Simulation summary

With r2SCAN+rVV10, we obtain for Pbcn Mo2C(010)/P6222 NbGe2(10-10) a work of separation (WoS) of 3.97 J/m2, a shortest film–substrate distance of 2.02 Å and a Φ(Mo2C) − Φ(NbGe2) of 0.65 eV.